First-principles data

| crystal | symmetry | theory | result |
|---|---|---|---|
| TiPtGa | P6_3/mmc | r2SCAN | cell volume V (6 atoms) 91.37 Å³ |
| V2CoNi4 | C2/m | r2SCAN | cell volume V 154.8 Å³; number of atoms in the cell 14 |
| K2Al2As2O7 | R-3m | r²SCAN+rVV10 | cell volume V (hexagonal axes) 640.0 Å³; number of formula units Z 3 |
| MgZn3S2Se2 | R-3m | HISS | cell volume V (hexagonal axes) 426.6 Å³; number of formula units Z 3 |
| Pb3TiO6 | R3 | r2SCAN | cell volume V (hexagonal axes, 30 atoms) 413.7 Å³ |
| Cd2Pb2SeTe3 | P3m1 | PET-OMat-S (machine-learned potential) | cell volume V (8 atoms) 321.0 Å³; volume per atom 40.13 Å³ |
| SiSn | R3m | MACE-MPA-0 (machine-learned potential) | cell volume V (hexagonal axes, 30 atoms) 822.9 Å³ |
| BaTa2F6 | P-31m | TM | cell volume V 133.6 Å³; number of formula units Z 1 |
| 2H-CuGaO2 | P6_3/mmc | r2SCAN | cell volume V 87.09 Å³; number of atoms in the cell 8 |
| Na3SbSe4 | I-42m | r2SCAN | cell volume V (Z = 2) 525.2 Å³ |
| SiO2 | P6322 | SevenNet-0+D3(BJ) (machine-learned potential) | cell volume V (12 atoms) 188.1 Å³ |
| TaTiSi2As2 | P4mm | optB88-vdW | cell volume V 97.93 Å³; number of atoms in the cell 6 |
| NbW | Cmme | PBE | cell volume V (8 atoms) 136.0 Å³; volume per atom 17.00 Å³ |
| Ga3PAs2 | I-4m2 | PET-MAD-S 1.6+D3(BJ) (machine-learned potential) | cell volume V (12 atoms) 258.9 Å³ |
| CoPdBr5 | C2/c | r²SCAN+rVV10 | cell volume V (28 atoms) 705.6 Å³; volume per atom 25.20 Å³ |
| CdZn4S5 | R3m | Stillinger-Weber (force field) | cell volume V (hexagonal axes, 30 atoms) 621.7 Å³ |